DFT results

- gallium monoxide (Pbca), temperature: 300, bands: hse06, carriers: electrons, doping: 19: AMSET (r2SCAN's bands fitted to HSE06's, with spin-orbit coupling) μe (AMSET, 300 K) 184 cm2/V·s, electron drift mobility along the second-best axis at T = 300 K from AMSET 137 cm2/V·s, polar optical phonon (POP) fraction of intrinsic electron scattering at 300 K 94 %, Fröhlich scattering rate for electrons in the pristine material at 300 K 32.5 per ps, AMSET-calculated mobility at 300 K for an electron concentration of 10¹⁹ cm⁻³ 123 cm2/V·s, n-type electrical conductivity from AMSET at a carrier density of 10¹⁹ cm⁻³ and T = 300 K 197 S/cm